Simulation summary

Crystal	lab value	Functional	K<sub>0</sub> [GPa]
beta-dimolybdenum nitride	Mo2N (phase not stated): bulk modulus = 301 GPa	DFT-PBEsol	322